DFT results

Compound & Space group & Theory & Debye temp. [K] & lab value \\
\hline
fluorite cadmium fluoride & Fm-3m, no. 225 & HSEsol & 333 & Debye temperature = 328 K \\